First-principles data

According to band alignment (HSE06, as a correction to r²SCAN), the (010) surface of orthorhombic Co2Mn3O8 (space group Pmn2_1, #31) (against: water) (remark: a learned potential puts a cut that couldn't be used 0.15 J/m² lower) has a CBM energy above the H⁺/H₂ level at pH 7 (HSE06) of -1.01 eV, a band-edge overpotential for oxygen evolution χ(O₂) at pH 7 (HSE06) of 2.02 eV and a lower of the HSE06 driving forces for hydrogen and oxygen evolution at pH 7 of -1.01 eV.
According to r²SCAN, tetragonal stannic selenide (space group I-42d, #122) has a crystallographic density Dx of 4.71 g/cc, a ΔE vs. competing phases of 40 meV atom⁻¹ and an E_coh per atom of 3.16 eV/atom. Experiment gives SnSe2 (P-3m1) a cohesive energy of 3.03 eV per atom (heats of formation). Experiment gives SnSe2 (trigonal, P-3m1) a density of 6.01 g/cm³.
At the r²SCAN level, cubic ThMgIr4 (space group F-43m, #216) shows a number of electrons in occupied 6d states per Th atom of 3.2, a thorium 6d band centre (filled states only, Fermi level at zero) of -3.15 eV, a number of electrons in occupied 5f states per Th atom of 0.6, a thorium 5f band centre (filled states only, Fermi level at zero) of -1.99 eV, a number of electrons in occupied 5d states per Ir atom of 8.0 and an iridium 5d band centre (filled states only, Fermi level at zero) of -2.90 eV.
According to a learned potential, amorphous Si23.9Ta7.6Al3.1O52.9N12.4 has a dens. of 3.644 g/cc, an atomic density of 69.533 atoms/nm³ and a mean coordination of the cations of 4.224.
According to r²SCAN+D3, CaNb2O6 (space group Pbcn) (remark: of the electrons alone, at long wavelengths) has an optical refractive index of 2.10 and a birefringence Δn of 0.117. Experiment gives CaNb2O6 (Pbcn) a refractive index of 2.08 (fersmite, at 589 nm, middle principal value, natural mineral, about 6 wt% rare-earth oxides and 2 wt% TiO2).
At the r²SCAN level, rhombohedral Ba3Dy4O9 (space group R32, #155) shows an elastic shear modulus of 51.3 GPa, a Young's modulus (Y) of 134 GPa, a Poisson's ratio ν of 0.30, a crystallographic density Dx of 7.35 g/cc, an incompressibility K of 113 GPa and an A^U of 0.33.
At the r²SCAN+rVV10 with HSE06 band edges level, a film of Li2O(111) [Fm-3m] on NaH(100) [Fm-3m] shows a VBO (Li2O − NaH) of -0.517 eV and a CBO (Li2O − NaH) of 1.25 eV.
At the PBEsol level, NbVPd2 (space group P4/mmm) shows a minimum optical phonon frequency ω_min at the Γ point (imaginary modes negative) of 116.8 cm^-1.